Calculated properties

## La3Rh2CuIn3 (space group P-62m)
r2SCAN results
optical reflectivity R at 450 nm: 52 %
optical reflectivity R at 550 nm: 55 %
optical reflectivity R at 633 nm: 56 %
optical reflectivity R at 650 nm: 57 %

## Pd2Ag5Ga (space group Pbam)
r2SCAN results
optical reflectivity R at 450 nm: 53 %
optical reflectivity R at 550 nm: 63 %
optical reflectivity R at 633 nm: 75 %
optical reflectivity R at 650 nm: 77 %

## tetragonal Sr$_{2}$Au$_{3}$ZnSb$_{4}$ (space group No. 115)
r²SCAN+rVV10 results
optical reflectivity R at 450 nm: 49 %
optical reflectivity R at 550 nm: 50 %
optical reflectivity R at 633 nm: 48 %
optical reflectivity R at 650 nm: 48 %

## hexagonal Zr$_{6}$IrSe$_{2}$ (space group No. 189)
r2SCAN results
optical reflectivity R at 450 nm: 58 %
optical reflectivity R at 550 nm: 59 %
optical reflectivity R at 633 nm: 60 %
optical reflectivity R at 650 nm: 61 %

## SmCoAsO (space group P4/nmm)
r2SCAN results
optical reflectivity R at 450 nm: 33 %
optical reflectivity R at 550 nm: 36 %
optical reflectivity R at 633 nm: 40 %
optical reflectivity R at 650 nm: 42 %

## tetragonal Sr$_{2}$InAl$_{7}$ (space group No. 115)
r2SCAN results
optical reflectivity R at 450 nm: 66 %
optical reflectivity R at 550 nm: 60 %
optical reflectivity R at 633 nm: 60 %
optical reflectivity R at 650 nm: 60 %

## Sr2MgAg4Al3 (space group P-4m2)
r2SCAN results
optical reflectivity R at 450 nm: 66 %
optical reflectivity R at 550 nm: 71 %
optical reflectivity R at 633 nm: 75 %
optical reflectivity R at 650 nm: 75 %

## monoclinic Pt$_{4}$BiP (space group No. 12)
r2SCAN results
optical reflectivity R at 450 nm: 52 %
optical reflectivity R at 550 nm: 54 %
optical reflectivity R at 633 nm: 56 %
optical reflectivity R at 650 nm: 56 %

## orthorhombic La$_{2}$Co (space group No. 62)
r2SCAN results
optical reflectivity R at 450 nm: 59 %
optical reflectivity R at 550 nm: 57 %
optical reflectivity R at 633 nm: 53 %
optical reflectivity R at 650 nm: 53 %

## rhombohedral Ca$_{2}$IrGa (space group No. 160)
r²SCAN+rVV10 results
optical reflectivity R at 450 nm: 53 %
optical reflectivity R at 550 nm: 47 %
optical reflectivity R at 633 nm: 41 %
optical reflectivity R at 650 nm: 41 %

## tetragonal Y$_{4}$RhIr$_{3}$ (space group No. 123)
r2SCAN results
optical reflectivity R at 450 nm: 31 %
optical reflectivity R at 550 nm: 54 %
optical reflectivity R at 633 nm: 65 %
optical reflectivity R at 650 nm: 66 %

## monoclinic Au$_{3}$GaSn (space group No. 11)
r2SCAN results
optical reflectivity R at 450 nm: 65 %
optical reflectivity R at 550 nm: 69 %
optical reflectivity R at 633 nm: 72 %
optical reflectivity R at 650 nm: 73 %

## tetragonal Sc$_{2}$CrRh$_{5}$B$_{2}$ (space group No. 127)
r2SCAN results
optical reflectivity R at 450 nm: 48 %
optical reflectivity R at 550 nm: 52 %
optical reflectivity R at 633 nm: 55 %
optical reflectivity R at 650 nm: 55 %

## tetragonal SrNi$_{2}$Ga$_{2}$ (space group No. 129)
r2SCAN results
optical reflectivity R at 450 nm: 53 %
optical reflectivity R at 550 nm: 62 %
optical reflectivity R at 633 nm: 65 %
optical reflectivity R at 650 nm: 66 %

## tetragonal Mg$_{2}$Ir$_{2}$AgZn$_{5}$ (space group No. 127)
r2SCAN results
optical reflectivity R at 450 nm: 48 %
optical reflectivity R at 550 nm: 56 %
optical reflectivity R at 633 nm: 62 %
optical reflectivity R at 650 nm: 62 %

## tetragonal Nb$_{4}$W$_{5}$ (space group No. 139)
r2SCAN results
optical reflectivity R at 450 nm: 55 %
optical reflectivity R at 550 nm: 56 %
optical reflectivity R at 633 nm: 60 %
optical reflectivity R at 650 nm: 60 %

## La2AuIn2 (space group C2/m)
r2SCAN results
optical reflectivity R at 450 nm: 46 %
optical reflectivity R at 550 nm: 53 %
optical reflectivity R at 633 nm: 53 %
optical reflectivity R at 650 nm: 53 %

## orthorhombic SrCaPtZn (space group No. 38)
r2SCAN results
optical reflectivity R at 450 nm: 47 %
optical reflectivity R at 550 nm: 51 %
optical reflectivity R at 633 nm: 49 %
optical reflectivity R at 650 nm: 48 %

## Pt3Ag2 (space group R-3m)
r2SCAN results
optical reflectivity R at 450 nm: 57 %
optical reflectivity R at 550 nm: 64 %
optical reflectivity R at 633 nm: 70 %
optical reflectivity R at 650 nm: 71 %

## MgPd4Au3 (space group I4/mmm)
r2SCAN results
optical reflectivity R at 450 nm: 54 %
optical reflectivity R at 550 nm: 56 %
optical reflectivity R at 633 nm: 60 %
optical reflectivity R at 650 nm: 61 %

## hexagonal MgPt$_{2}$Zn$_{3}$ (space group No. 191)
r2SCAN results
optical reflectivity R at 450 nm: 58 %
optical reflectivity R at 550 nm: 65 %
optical reflectivity R at 633 nm: 66 %
optical reflectivity R at 650 nm: 67 %

## monoclinic PtAg$_{4}$ (space group No. 12)
r2SCAN results
optical reflectivity R at 450 nm: 54 %
optical reflectivity R at 550 nm: 63 %
optical reflectivity R at 633 nm: 67 %
optical reflectivity R at 650 nm: 67 %

## Sc6GeSb2Te3 (space group C2/m)
r2SCAN results
optical reflectivity R at 450 nm: 37 %
optical reflectivity R at 550 nm: 38 %
optical reflectivity R at 633 nm: 40 %
optical reflectivity R at 650 nm: 40 %

## tetragonal La$_{2}$ScIr$_{4}$Si$_{3}$ (space group No. 115)
r2SCAN results
optical reflectivity R at 450 nm: 46 %
optical reflectivity R at 550 nm: 42 %
optical reflectivity R at 633 nm: 40 %
optical reflectivity R at 650 nm: 40 %